Within HSEsol, In4P3Sb (space group R3m) (on the lattice of In4As3Sb) is found to have a computed band gap of 0.00 eV. Within r2SCAN, Fe3Co (space group P-1, No. 2) is found to have a formation energy of -0.12 eV per atom. Within r²SCAN+rVV10, Ra2H2Po (space group I4/mmm) is found to have a field gradient Vzz (Ra) of 12.5 ×10²¹ V/m², a field gradient's asymmetry (Ra) of 0.00, a field gradient Vzz (H) of -0.015 ×10²¹ V/m², a field gradient's asymmetry (H) of 0.00, a quadrupole coupling size (H) of 0.0011 MHz and a highest NQR line (H) of 0.0008 MHz. Within r2SCAN, CaRh4B4 (space group P42/n) is found to have an electrons per atom (filled shells, Rh 4d) of 8.2, a band centre from the Fermi level (filled shells, Rh 4d) of -3.51 eV, an electrons per atom (filled shells, B 2p) of 2.4 and a band centre from the Fermi level (filled shells, B 2p) of -4.53 eV. La4NiAu3 (space group Pmm2, No. 25) was studied in r2SCAN, where its unscreened plasma energy of free electrons equals 3.88 eV, its least unscreened plasma energy over polarisations equals 3.47 eV, its lowest plasmon equals 11.58 eV, its plasmonic quality −ε1/ε2 at 633 nm equals 0.50, its sunlight absorbed by an opaque piece equals 39 % and its daylight through a 10 nm film equals 35 %. Ba2Pd6ZnSn (space group C2/m, No. 12) was studied in r2SCAN, where its states at the Fermi level per eV per atom of its element (Ba 5d) equals 0.18, its states at the Fermi level per eV per atom of its element (Pd 4d) equals 0.14, its states at the Fermi level per eV per atom of its element (Zn 3d) equals 0.007, its states at the Fermi level per eV per atom of its element (Sn 5s) equals 0.034 and its states at the Fermi level per eV per atom of its element (Sn 5p) equals 0.59. The (001) surface of CaCoN (space group P42/mmc, No. 131) was studied in r2SCAN (remark: may be polar), where its surface energy equals 1.70 J/m². Electrons in CsHgBr3 (space group P3121) was studied in HSE06 with spin–orbit coupling, where its Seebeck coefficient at 900 K (doping 1e+18 per cm³) equals -536 μV/K, its Seebeck coefficient at 900 K (doping 1e+19 per cm³) equals -340 μV/K and its Seebeck coefficient at 900 K (doping 1e+20 per cm³) equals -159 μV/K. Na6Cu9(PO4)8 (space group P-1) was studied in r2SCAN, where its shear modulus equals 37.3 GPa, its Young's modulus equals 94.5 GPa, its Poisson ratio equals 0.27, its density equals 3.89 g/cm³, its hydrostatic bulk modulus equals 63.9 GPa and its universal anisotropy index equals 0.52. Ca2CoSbO6 (space group P21/m, No. 11) was studied in r²SCAN+U, where its quadrupole coupling size (Sb) equals 143 MHz and its highest NQR line (Sb) equals 42.5 MHz. Within r2SCAN, interfacial H interstitial, MoSi2(110) on Si(001) (1.12×10¹⁴ per cm²) (remark: an idealized interface; this method failed its lab check) is found to have an electron barrier of 0.56 eV and a hole barrier of 0.22 eV. CaBi2ZrO6 (space group R3) was studied in r2SCAN, where its bulk over shear modulus equals 3.16, its longitudinal sound speed equals 3.68 km/s, its transverse sound speed equals 1.73 km/s, its mean sound speed equals 1.95 km/s, its Debye temperature equals 235 K and its minimum lattice thermal conductivity equals 0.65 W/(m K). A dilute Sb solute in Eu2Mn5Al12 (space group R-3m) was studied in r2SCAN (remark: it replaces Al), where its heat of solution at saturation equals 2.13 eV and its change of volume equals 8.3 Å³ per solute atom. Within r²SCAN with HSE06 band edges, Nd_Sr in strontium titanium trioxide (SrTiO3) (space group Imma, No. 74) (remark: By its imaginary polar vibration the perfect crystal would distort at 0 K, and these numbers are for the undistorted form; 4f levels left out) is found to have a transition level above valence band (+1/0) of 3.38 eV and a transition level below conduction band (+1/0) of 0.00 eV. Within HSE06, the (Zr_Hf–H_i) defect complex in m-hafnium(IV) oxide is found to have a net spin moment (charge +1) of 0 μB and a net spin moment (charge -1) of 0 μB. Within r2SCAN, AgNi2VS4 (space group P-42m) (at 300 K) is found to have a median free path (heat carriers) of 35 nm, a median speed (heat carriers) of 1.9 km/s and a median lifetime (heat carriers) of 16 ps.